r²SCAN gives tetragonal YFe₂B₂ in I4/mmm, #139 a cell volume (Z = 2) of 119.2 Å³.